Computed values

[r²SCANh] lambda-tantalum pentoxide (remark: without LO-TO splitting): top optical phonon = 889 cm⁻¹